Simulation summary

Cd8Te7Se [F-43m] / r2SCAN+rVV10 / dNN(Cd–Se): 2.69 Å / dNN(Cd–Te): 2.81 Å
Rb2ThF6 [P-62m], rubidium vacancy (V_Rb) / r2SCAN with HSE06 band edges (remark: further charges may be stable) / number of unpaired electrons (q = 0): 1 / number of unpaired electrons (q = -1): 0.00
Ba3LaInO6 [R-3c] / r²SCAN / occupation n_5s per In atom: 0.6 / centre of gravity of the occupied In 5s states with respect to the top of the valence band: -4.27 eV / occupation n_5p per In atom: 0.7 / centre of gravity of the occupied In 5p states with respect to the top of the valence band: -2.26 eV / occupation n_2p per O atom: 5.1 / centre of gravity of the occupied O 2p states with respect to the top of the valence band: -1.13 eV
Ti2NbSi [P42/n] / r²SCAN / ΔHf: -0.50 eV/atom
SrAl4Sb2O12 [I4/m] / r²SCAN / frequency of the strongest IR mode: 515 1/cm / maximum IR mode intensity: 3202 km/mol / total infrared intensity: 13729 km/mol / highest polar LO phonon frequency: 860 1/cm
SbAsO4 [P21/m] / r2SCAN+rVV10 (remark: has imaginary modes) / maximum imaginary frequency in the phonon spectrum (given as negative): -51 1/cm / ω_max: 944 1/cm / highest LO phonon frequency at Γ: 944 1/cm
ZnTaN2 [Fd-3m] / r²SCAN / crystal density: 10.86 g/cm³ / energy relative to the most stable decomposition products: 299 meV/atom / E_coh: 5.35 eV/atom / DOS at EF: 0.29 per eV per atom
NaCeSnCl6 [P-31c] / r2SCAN+U / spontaneous magnetization: 0.044 T
WSi2C3 [P3m1] / PET-OMAD-S (machine-learned potential) / atomic volume: 11.1 Å3/atom
cubic BaF2 [Fm-3m], (331) facet / r²SCAN / surface energy: 0.45 J/m² [measured: BaF2 (Fm-3m): surface energy 0.28 J/m² (experimental)]
GaTaO4 [Pna21], 300 K / r²SCAN / ω at 50% κph accumulation: 60 1/cm / ω at 90% κph accumulation: 259 1/cm
Sc4Co2Ru [R-3m], 99Ru Mössbauer resonance / r²SCAN / chemical isomer shift of Ru relative to ruthenium metal: 0.00 mm/s / ruthenium nuclear quadrupole coupling e²Qq: 0.19 mm/s / EFG Vzz (Ru): 2.42 ×10²¹ V/m² / ruthenium electric field gradient (EFG) asymmetry parameter: 0.00
Ba3CeMn2O9 [P-3m1] / HSE / calculated minimum direct band gap: 2.98 eV
Y2Fe2Co15 [R-3m] / r²SCAN / occupation n_4d per Y atom: 2.4 / occupied Y 4d band center relative to the Fermi level: -2.76 eV / occupation n_3d per Fe atom: 6.7 / occupied Fe 3d band center relative to the Fermi level: -3.07 eV / occupation n_3d per Co atom: 7.8 / occupied Co 3d band center relative to the Fermi level: -2.84 eV
Ba20PtRu11O48 [Pm] / r²SCAN / distance to the convex hull: 0.0 meV/atom / E_coh: 5.36 eV/atom / crystal density: 6.27 g/cm³ / formation energy E_f calculated with spin–orbit coupling (SOC): -2.211 eV/atom
ZrSi/SiGe(100) stack / r2SCAN with HSE06 band edges / electron injection barrier: 0.50 eV / hole injection barrier: 0.54 eV
simple cubic As / r²SCAN / electronic DOS at the Fermi energy: 0.39 per eV per atom
Si5C [P2/m], gallium incorporated on the silicon sublattice (Ga_Si) (site 3 of 5), substituted fraction x = 1/20 / DFT-LDA / density of states within about 0.4 eV of the Fermi energy: 0.165 states/eV per atom
wurtzite AlAs [P63mc], (11-20) facet / r²SCAN / surface energy: 0.77 J/m²
LaV2O6(IO3) [Pbcm], vanadium self-interstitial / r2SCAN with HSE06 band edges (remark: further charges may be stable) / E(+5/+4) - E_VBM: 1.25 eV / E_CBM - E(+5/+4): 2.71 eV / E(+4/+2) - E_VBM: 2.01 eV / E_CBM - E(+4/+2): 1.94 eV / E(+2/+1) - E_VBM: 2.22 eV / E_CBM - E(+2/+1): 1.73 eV
As(01-12)/monolayer ZrS2 junction / r2SCAN+rVV10 / unrelaxed interfacial cleavage energy: 0.350 J/m² / interlayer distance: 3.253 Å / WF of the contact: 4.654 eV
HCdOF [Pnma] / HSE06+BSE / lowest direct exciton binding energy: 0.723 eV / optical gap (lowest bright exciton): 3.053 eV / index of refraction at 589 nm (excitons included): 1.719
MgRhIn [F-43m], (331) surface / GGA-PBEsol / surface energy: 1.06 J/m²
SrGd2O4 [Fd-3m], 300 K / r²SCAN / median mean free path Λ of thermal energy carriers: 140 nm / thermal-conductivity-weighted median phonon group velocity: 2.6 km s⁻¹ / median relaxation time of heat-carrying phonons: 46 ps